First-principles data

With r2SCAN+rVV10 shifted to the HSE06 gap, we obtain for SbI3Cl8 (space group P-1) a calculated absorption onset relative to the band gap of 0.07 eV, a direct absorption coefficient at 589 nm of 0.00 per μm and a η$_{max}$ of an ideal 0.5 μm thick solar cell (direct transitions only) of 15.9 %.
Calculations on At1 P1 Sr2 (space group R$\bar{3}$m) with r2SCAN+rVV10 shifted to the HSE06 gap yield a calculated absorption onset relative to the band gap of 0.10 eV, a direct absorption onset at α = 10 μm⁻¹ of 2.81 eV, a direct absorption coefficient at 589 nm of 0.00 per μm and a η$_{max}$ of an ideal 0.5 μm thick solar cell (direct transitions only) of 12.7 %.
With r2SCAN+rVV10 shifted to the HSE06 gap, we obtain for K2 Pu1 Se4 Y1 (space group P2/m) a calculated absorption onset relative to the band gap of 0.24 eV, a direct absorption onset at α = 10 μm⁻¹ of 3.47 eV, a direct absorption coefficient at 589 nm of 0.12 per μm and a η$_{max}$ of an ideal 0.5 μm thick solar cell (direct transitions only) of 15.7 %.
Calculations on Ba5 O10 Ru2 (space group P6$_3$/mmc) with r2SCAN shifted to the HSE06 gap yield a calculated absorption onset relative to the band gap of 0.15 eV, a direct absorption onset at α = 10 μm⁻¹ of 2.73 eV, a direct absorption coefficient at 589 nm of 0.00 per μm and a η$_{max}$ of an ideal 0.5 μm thick solar cell (direct transitions only) of 12.4 %.
With r2SCAN shifted to the HSE06 gap, we obtain for alpha-Cu$_7$PSe$_6$ a calculated absorption onset relative to the band gap of 0.03 eV, a direct absorption onset at α = 10 μm⁻¹ of 2.18 eV, a direct absorption coefficient at 589 nm of 9.3 per μm and a η$_{max}$ of an ideal 0.5 μm thick solar cell (direct transitions only) of 21.3 %.
Calculations on Al2 Eu1 Te4 (space group P4/nbm) with r2SCAN+rVV10 shifted to the HSE06 gap yield a calculated absorption onset relative to the band gap of 0.60 eV, a direct absorption onset at α = 10 μm⁻¹ of 4.56 eV, a direct absorption coefficient at 589 nm of 0.32 per μm and a η$_{max}$ of an ideal 0.5 μm thick solar cell (direct transitions only) of 13.2 %.
With r2SCAN+U shifted to the HSE06 gap, we obtain for F6 Fe1 Fr1 Mn1 (space group Imma) a calculated absorption onset relative to the band gap of 0.16 eV, a direct absorption onset at α = 10 μm⁻¹ of 2.89 eV, a direct absorption coefficient at 589 nm of 2.7 per μm and a η$_{max}$ of an ideal 0.5 μm thick solar cell (direct transitions only) of 21.7 %.
With r2SCAN+rVV10 shifted to the HSE06 gap, we obtain for Cs1 In1 Po2 (space group I4/mcm) a calculated absorption onset relative to the band gap of 0.39 eV, a direct absorption onset at α = 10 μm⁻¹ of 2.24 eV, a direct absorption coefficient at 589 nm of 3.9 per μm and a η$_{max}$ of an ideal 0.5 μm thick solar cell (direct transitions only) of 19.1 %.
With r2SCAN shifted to the HSE06 gap, we obtain for Cr1 Mn2 Na3 S6 (space group C2/m) a calculated absorption onset relative to the band gap of 0.18 eV, a direct absorption onset at α = 10 μm⁻¹ of 1.23 eV, a direct absorption coefficient at 589 nm of 5.9 per μm and a η$_{max}$ of an ideal 0.5 μm thick solar cell (direct transitions only) of 24.7 %.
With r2SCAN shifted to the HSE06 gap, we obtain for As2 Na3 Sc1 Se6 (space group C2/m) a calculated absorption onset relative to the band gap of 0.28 eV, a direct absorption onset at α = 10 μm⁻¹ of 2.37 eV, a direct absorption coefficient at 589 nm of 0.00 per μm and a η$_{max}$ of an ideal 0.5 μm thick solar cell (direct transitions only) of 13.5 %.
Calculations on Au2 F8 Sn1 (space group P$\bar{1}$) with r2SCAN+rVV10 shifted to the HSE06 gap yield a calculated absorption onset relative to the band gap of 0.03 eV, a direct absorption onset at α = 10 μm⁻¹ of 3.16 eV, a direct absorption coefficient at 589 nm of 0.00 per μm and a η$_{max}$ of an ideal 0.5 μm thick solar cell (direct transitions only) of 3.2 %.
With r2SCAN+rVV10 shifted to the HSE06 gap, we obtain for Ga1 I2 Na1 (space group P4/mmm) a calculated absorption onset relative to the band gap of 0.15 eV, a direct absorption onset at α = 10 μm⁻¹ of 2.65 eV, a direct absorption coefficient at 589 nm of 1.5 per μm and a η$_{max}$ of an ideal 0.5 μm thick solar cell (direct transitions only) of 21.7 %.